DFT results

Q: What does PET-MAD-S 1.6+D3(BJ) (machine-learned potential) give for Sb₄S₃Se₃ (space group P2₁/m, no. 11)?
A: The unit cell volume is 523.8 Å³, the number of formula units Z is 2 and the volume per atom is 26.19 Å³.

Task: estimate the PBEsol result for AuIn₄Sb₅ (space group R3m, no. 160).
Answer: unit cell volume (hexagonal axes) 996.7 Å³, number of atoms in the cell 30 and volume per atom 33.22 Å³

Task: estimate the HSEsol result for Al₂Zn₃Te₆ (space group P1, no. 1).
Answer: cell volume V 321.4 Å³ and number of formula units Z 1

Q: What does r²SCAN give for ordered Sn₀.₅Ge₀.₅Te (space group R3m, no. 160)?
A: The cell volume (hexagonal axes, 12 atoms) is 393.4 Å³.